Calculations on hexagonal Cs2Nb3Re3Se6 (space group P-6, no. 174) with r²SCAN+rVV10 yield a theoretical density of 7.27 g cm⁻³ and a cohesive energy (E_coh) of 5.28 eV/atom.

With PBE, we obtain for orthorhombic LiTcO4 (lithium pertechnetate) (space group Cmcm, no. 63) a net magnetization of 0.00 Bohr magnetons per atom.

Calculations on NbTaMo2 (space group Cmmm) with PET-OMat-S (machine-learned potential) yield a B_0 of 215 GPa.

With r2SCAN, we obtain for monoclinic F6NaV2 (space group C2/m, no. 12) (remark: the magnetic order is undecided) a maximum atomic magnetic moment μ_max of 1.88 μ_B, a volume magnetization μ_0M of 0.51 T and an energy gain of the FM state over the most stable alternative spin configuration of 0.0 meV per magnetic atom.